We ran r2SCAN with spin–orbit coupling on p-type carriers in antiperovskite Sr$_{3}$GeO (Pnma) (remark: The undoped crystal's own electrons and holes change the coefficient by 10 μV/K or more up to 10¹⁸ per cm³ at 600 K and up to 10¹⁹ at 900 K, and the second set's often at heavier doping and lower temperature too. Those values hang on the gap, and on giving electrons and holes the same relaxation time. r2SCAN usually makes a gap too narrow. HSE06 gives these bands a gap of 0.70 eV) and found that its thermopower at 300 K for a doping level of 1e+18 cm⁻³ is 389 uV/K, its thermopower at 300 K for a doping level of 1e+19 cm⁻³ is 209 uV/K and its thermopower at 300 K for a doping level of 1e+20 cm⁻³ is 91 uV/K.

We ran r2SCAN with spin–orbit coupling on holes in ZnTaO3 (P-1) and found that its thermopower at 300 K for a doping level of 1e+18 cm⁻³ is 585 uV/K, its thermopower at 300 K for a doping level of 1e+19 cm⁻³ is 387 uV/K, its thermopower at 300 K for a doping level of 1e+20 cm⁻³ is 194 uV/K and its thermopower at 300 K for a doping level of 1e+21 cm⁻³ is 50 uV/K.